BiLuO3 (Pnma) | r²SCAN+rVV10 | density 9.27 g/cm³ | energy relative to the most stable decomposition products 59 meV per atom | cohesive energy (E_coh) 5.71 eV atom⁻¹